Computed values

| Crystal | Space group | Theory | Volume [Å³/atom] |
|---|---|---|---|
| TiSi3C4 | #160 | GFN1-xTB (tight binding) | 11.3 |